DFT results

formula	space group	case	method	remark	result
Tb-Zr-Al compound Tb4ZrAl15	No. 166	-	DFT-r2SCAN	-	shear modulus 67.5 GPa; Young's modulus 161 GPa; Poisson's ratio 0.19; mass density 5.02 g/cm3; bulk modulus of elasticity 86.2 GPa; elastic anisotropy (universal index) 0.09
WMoTe2S2	No. 187	-	r²SCAN+rVV10	without LO-TO splitting	top zone-centre optical mode 408 cm⁻¹
calcium hafnium molybdenum oxide Ca2HfMoO6	No. 14	-	r²SCAN+U shifted to the HSE06 gap	-	nc(589 nm) 2.26; RI (589 nm, ⊥ bc plane) 2.24; refractive index along the b axis at 589 nm 2.27
Cu3O2Cl2	No. 2	-	r²SCAN+rVV10	-	electron effective mass along an axis tilted 9 degrees from [1−1−1] 1.5 m_0; electron effective mass along an axis tilted 14 degrees from [110] 2.0 m_0; electron effective mass along an axis tilted 5 degrees from [101] 3.3 m_0
iron scandium sulfide FeSc2S4	No. 227	(100)-oriented surface, outermost layer a half-occupied layer of Fe, subsurface Sc2S4, from the bulk band edges	DFT-r2SCAN	-	conduction band minimum below the vacuum level 4.59 eV
Ti-Nb-V compound Ti2NbV	No. 216	-	r²SCAN + spin-orbit coupling	-	orbital magnetic moment of niobium with spins along the a axis -0.007 Bohr magnetons; orbital magnetic moment of vanadium with spins along the a axis -0.033 Bohr magnetons
Co-Zn-Ga compound Co4ZnGa11	No. 10	-	DFT-r2SCAN	-	reflectivity (450 nm) 51 %; reflectivity (550 nm) 50 %; reflectivity (633 nm) 48 %; reflectivity (650 nm) 47 %
Sr4As2O	I4/mmm	-	r²SCAN + spin-orbit coupling	-	intrinsic Seebeck coefficient at 900 K with DOS scattering -810 μV/K
GeSi2O6	No. 15	Al dopant on a Ge site (Al_Ge)	r²SCAN with HSE06 band edges	further charges may be stable	E_ZPL (electron capture, initial charge 0) 4.13 eV; Franck-Condon shift dFC for capture of an electron by a center of charge 0 1.50 eV; avg. phonon energy (e⁻ capture at q = 0) 84 meV; lower limit on the Huang–Rhys factor for electron capture by a center of charge 0 17.9; classical barrier for nonradiative electron capture in the 0 charge state 1.15 eV; luminescence band maximum for radiative capture of an electron by the defect with charge 0 2.63 eV
Eu2SiS4	No. 4	-	DFT-r2SCAN	-	formation enthalpy -1.77 eV atom⁻¹
Cd3HgSe2Te2	Pm	Sb substituting for Se (next to 3 Cd and 1 Hg), 1 in 8	MACE-MPA-0 (machine-learned potential)	-	substitutional energy 1.26 eV
Cs2TiI4Cl2	No. 12	-	r²SCAN+rVV10 shifted to the HSE06 gap	-	calculated blueshift of the absorption onset from the bandgap 0.10 eV; lowest photon energy with direct absorption coefficient α_dir ≥ 10 μm⁻¹ 2.11 eV; theoretical maximum power conversion efficiency of a 0.5 μm thick solar cell from direct absorption 20.4 %